Calculated properties

[a dielectric-dependent hybrid + spin-orbit coupling] SrHfO3/KNbO3 heterojunction grown on SrHfO3(001) (remark: this method failed a lab check: barrier for electrons): CBO (second layer relative to the first layer) = -2.992 eV
[a dielectric-dependent hybrid + spin-orbit coupling] KNbO3/KTaO3 heterojunction grown on KTaO3(001) (remark: this method failed a lab check: barrier for electrons): CBO (second layer relative to the first layer) = 0.663 eV